At the the study of adsorption in HSE06 (starting from r²SCAN+rVV10's structures) level, a chalcopyrite zinc silicon arsenide(110) slab shows a DFT-HSE06 adsorption energy of atomic oxygen of 0.35 eV, a DFT-HSE06 adsorption energy of atomic sulfur of -0.15 eV and a ΔΔE_ads(O − S) from HSE06 hybrid DFT of 0.50 eV.